{"formula": "stannite-type ZnCu₂SiTe₄", "xc": "the study of doping limits (r2SCAN+rVV10, against HSE06's band edges)", "n-type doping limit below the conduction-band bottom [eV]": 0.696, "p-type doping limit above the valence-band top [eV]": -0.13}